Simulation summary

compound, symmetry, theory, magnetic moment [μB/formula unit]
SnGa3KP4, "P3m1, no. 156", r2SCAN+rVV10, 0.00